Ga2AlP3 (Cc) by GFN1-xTB (tight binding) -> volume of the conventional unit cell 530.5 Å³, number of atoms in the cell 24
Cd2HfSnO6 (R3, No. 146) by r2SCAN meta-GGA -> volume of the conventional unit cell (hexagonal axes) 377.0 Å³, number of formula units Z 3
ZrTiN (Cmmm) by PET-OMAD-S (machine-learned potential) -> unit-cell volume (Z = 4) 165.8 Å³
Cr5Si3 (P6_3/mcm, No. 193) by DFT (PBEsol) -> unit cell volume (16 atoms) 186.6 Å³
LiNbO3 (P4mm) by rSCAN -> unit-cell volume (5 atoms) 64.16 Å³
BeGaAsTe (R3m, No. 160) by r2SCAN meta-GGA -> unit-cell volume (hexagonal axes, 24 atoms) 545.5 Å³
rock-salt hafnium(IV) carbide (Fm-3m, No. 225) by r2SCAN meta-GGA -> unit-cell volume (8 atoms) 99.94 Å³
CoNi3Si8 (Pm-3m, No. 221) by SevenNet-0 (machine-learned potential) -> unit cell volume (Z = 1) 159.0 Å³
calcium trisulfide (P-42_1m, No. 113) by BEEF-vdW -> unit cell volume 171.4 Å³, number of atoms in the cell 8
C9H14Cl6N2O4 (P21) by rVV10 -> unit cell volume (70 atoms) 808.8 Å³
CsSn2F5 (I4/mmm, No. 139) by rev-vdW-DF2 -> cell volume 297.4 Å³, number of formula units Z 2
AlNbTe4 (I222, No. 23) by rev-vdW-DF2 -> cell volume (Z = 2) 416.9 Å³, volume per atom 34.74 Å³